Calculated properties

We ran rVV10 on Ta$_2$WMoO$_{11}$ (R3m) and found that its unit cell volume (hexagonal axes) is 712.0 Å³, its number of formula units Z is 3 and its volume per atom is 15.82 Å³.

We ran LDA on antifluorite K2Se (Fm-3m) and found that its unit cell volume is 417.7 Å³ and its number of formula units Z is 4.

We ran PET-OMAD-S (machine-learned potential) on Be (P63/mmc) and found that its unit cell volume (2 atoms) is 15.64 Å³ and its volume per atom is 7.821 Å³.

We ran PBEsol on GaAlBi$_2$ (Ama2) and found that its unit cell volume is 1019 Å³ and its number of atoms in the cell is 32.

When Co$_2$Ga$_3$Sn (Fmm2) is calculated with PET-OMat-S (machine-learned potential), the unit cell volume is 382.3 Å³ and the number of atoms in the cell is 24.

When Al$_5$P$_4$As (Imm2) is calculated with PBEsol, the unit cell volume is 418.6 Å³ and the number of formula units Z is 2.

We ran PET-OMat-S (machine-learned potential) on Bi2YInO6 (Pc) and found that its unit cell volume is 302.6 Å³ and its number of atoms in the cell is 20.

When Ti$_2$MoAl (P4/mmm) is calculated with r²SCAN, the unit cell volume (4 atoms) is 64.27 Å³.

When HgZnCd$_2$SSe$_3$ (Cm) is calculated with SevenNet-0 (machine-learned potential), the unit cell volume is 440.5 Å³ and the number of formula units Z is 2.

We ran PET-OMat-S+D3(BJ) (machine-learned potential) on Ga4AlIn3N8 (R-3m) and found that its unit cell volume (hexagonal axes) is 509.8 Å³ and its number of formula units Z is 3.

We ran PBEsol on SnZrSi$_2$O$_7$ (C2) and found that its unit cell volume is 280.8 Å³ and its number of formula units Z is 2.

We ran SevenNet-l3i5 (machine-learned potential) on Ag$_2$GeS$_3$ (Imm2) and found that its unit cell volume (Z = 2) is 276.8 Å³.

We ran PBEsol on NaAuO2 (C2/m) and found that its unit cell volume (8 atoms) is 107.5 Å³.

We ran r²SCAN on ScNb$_2$Al (P4/mmm) and found that its unit cell volume (4 atoms) is 73.60 Å³.

We ran MACE-MPA-0+D3(BJ) (machine-learned potential) on CaZnTa$_2$N$_2$O$_4$ (I$\bar{4}$2m) and found that its unit cell volume (20 atoms) is 238.6 Å³.

When In$_2$AlAs$_2$Sb (Imm2) is calculated with optB88-vdW, the unit cell volume is 354.4 Å³ and the number of formula units Z is 2.

When ThAgPO (P4/nmm) is calculated with r²SCAN, the unit cell volume (8 atoms) is 139.6 Å³ and the volume per atom is 17.45 Å³.

We ran rigid-ion Morse (force field) on Ba3ZrSn2O9 (Cmmm) and found that its unit cell volume is 428.7 Å³, its number of atoms in the cell is 30 and its volume per atom is 14.29 Å³.

We ran PBE on InAl$_5$N$_6$ (Cm) and found that its unit cell volume (24 atoms) is 274.8 Å³.

When PdZrTe$_4$ (P2/m) is calculated with r2SCAN+rVV10, the unit cell volume is 170.3 Å³ and the number of formula units Z is 1.

When Cs$_2$TlAlH$_6$ (Fm$\bar{3}$m) is calculated with PBE0, the unit cell volume (40 atoms) is 693.2 Å³.

We ran AM05 on TiHfWC$_3$ (Imm2) and found that its unit cell volume (12 atoms) is 127.5 Å³ and its volume per atom is 10.63 Å³.

We ran PBEsol on CdIn$_2$SiP$_4$ (I$\bar{4}$2m) and found that its unit cell volume is 369.4 Å³, its number of atoms in the cell is 16 and its volume per atom is 23.09 Å³.

We ran r²SCAN on Nd3Sc2Ga3O12 (Ia-3d) and found that its unit cell volume (160 atoms) is 2062 Å³ and its volume per atom is 12.89 Å³.

We ran r2SCAN+D3(BJ) on Cd$_3$Hg$_2$S$_2$Te$_3$ (R3m) and found that its unit cell volume (hexagonal axes) is 921.1 Å³, its number of formula units Z is 3 and its volume per atom is 30.70 Å³.

We ran GFN1-xTB (tight binding) on Pb3CdTe4 (C2/m) and found that its unit cell volume (16 atoms) is 477.6 Å³.

We ran LDA on B2Al3N4P (I-4m2) and found that its unit cell volume (Z = 2) is 191.5 Å³.

We ran HSEsol on SnSi$_5$C$_4$Ge$_2$ (P3m1) and found that its unit cell volume is 168.6 Å³ and its number of formula units Z is 1.

When LaLuInF$_7$ (Amm2) is calculated with r2SCAN+rVV10, the unit cell volume (Z = 2) is 359.2 Å³.

We ran SevenNet-l3i5 (machine-learned potential) on W$_5$Mn (Cmmm) and found that its unit cell volume (12 atoms) is 184.4 Å³.

When La$_2$MgRh$_3$Ga$_4$ (P$\bar{4}$m2) is calculated with r²SCAN, the unit cell volume (10 atoms) is 195.8 Å³.

We ran rev-vdW-DF2 on Cd2Pb2S3Se (P3m1) and found that its unit cell volume is 250.9 Å³ and its number of atoms in the cell is 8.